DFT results

crystal & symmetry & theory & result \\
\hline
ZrGaCuS$_3$ & Cmcm & DFT-r2SCAN & gap slope with pressure -150 meV/GPa; calculated gap slope with log volume 5.94 eV; calculated least direct gap slope with log volume 5.15 eV; hydrostatic bulk modulus 39.6 GPa \\
Na3SrB5O10 & P-1 & DFT-r2SCAN & gap slope with pressure 78.6 meV/GPa; calculated gap slope with log volume -4.10 eV; calculated least direct gap slope with log volume -4.47 eV; hydrostatic bulk modulus 52.2 GPa \\
RbEu(SO4)2 & C2/c & DFT-r2SCAN & gap slope with pressure 20.9 meV/GPa; calculated gap slope with log volume -0.66 eV; calculated least direct gap slope with log volume -0.54 eV; log moment slope with log volume 0.07; hydrostatic bulk modulus 31.8 GPa \\
CeAcBeN3 & P21/m & DFT-r2SCAN & gap slope with pressure -5.1 meV/GPa; calculated gap slope with log volume 0.66 eV; calculated least direct gap slope with log volume 0.85 eV; hydrostatic bulk modulus 128 GPa \\
LiH$_2$PO$_3$ & Pna2$_1$ & DFT-r2SCAN & gap slope with pressure 35.0 meV/GPa; calculated gap slope with log volume -1.05 eV; calculated least direct gap slope with log volume -1.16 eV; hydrostatic bulk modulus 29.9 GPa \\
YCoO3 & Pnma & r2SCAN+U & gap slope with pressure 5.9 meV/GPa; calculated gap slope with log volume -1.29 eV; calculated least direct gap slope with log volume -0.80 eV; hydrostatic bulk modulus 219 GPa \\
Zr(SeO3)2 & P21/c & DFT-r2SCAN & gap slope with pressure -73.9 meV/GPa; calculated gap slope with log volume 2.22 eV; calculated least direct gap slope with log volume 2.22 eV; hydrostatic bulk modulus 30.0 GPa \\
GaBe$_2$CuS$_4$ & I-42m & DFT-r2SCAN & gap slope with pressure 1.1 meV/GPa; calculated gap slope with log volume -0.10 eV; hydrostatic bulk modulus 92.4 GPa \\